formula; symmetry; system; functional; result
orthorhombic CuSnAsS4; No. 74; free holes; HSE06+SOC; "thermopower S with 1e+18 carriers/cm³ at 600 K 650 μV K⁻¹; thermopower S with 1e+19 carriers/cm³ at 600 K 502 μV K⁻¹; thermopower S with 1e+20 carriers/cm³ at 600 K 306 μV K⁻¹; thermopower S with 1e+21 carriers/cm³ at 600 K 121 μV K⁻¹"
β-NaN3 (01-12)/tetragonal MgF2 (101) heterostructure, fit 2; -; -; r²SCAN+rVV10 with HSE06 band edges; "valence band lineup (film measured from the substrate) 3.98 eV; conduction band lineup (film measured from the substrate) -0.419 eV"
monoclinic Ca6Rh2N; No. 14; -; r²SCAN; "V_zz at the Rh nucleus 3.25 ×10²¹ V/m²; η_Q(Rh) 0.53; V_zz at the N nucleus 0.80 ×10²¹ V/m²; η_Q(N) 0.62; modulus of the nitrogen nuclear quadrupole coupling e²Qq/h 0.395 MHz; maximum nitrogen nuclear quadrupole resonance (NQR) frequency 0.357 MHz"
Ca2TaN3; Cmce; -; r²SCAN; electron effective mass 0.51 m_e
Pb2Mg3S4Se; R3m; -; LDA; calculated energy band gap 0.83 eV
monoclinic K3CeSn2Se6; No. 12; -; r²SCAN+rVV10; "CIELAB lightness L* 56; CIE a* 6; CIELAB b* (+ yellow, − blue) -7; CIELAB chroma C* 9"
CuGe2P3; Cc; at 300 K; r²SCAN; "3rd-order/2nd-order force ratio in percent for thermal displacements with classical statistics 16; percent of heat-carrying phonon scattering due to four-phonon processes 9"
triclinic C14H18Br2N2; No. 1; -; r²SCAN+rVV10 shifted to the HSE06 gap; "long-wavelength limit of the optical refractive index n_∞ 1.78; high-frequency dielectric constant 3.18; n(589 nm) 1.85; long-wavelength refractive-index anisotropy 0.319; double refraction for 589 nm light 0.374; Abbe's number 15"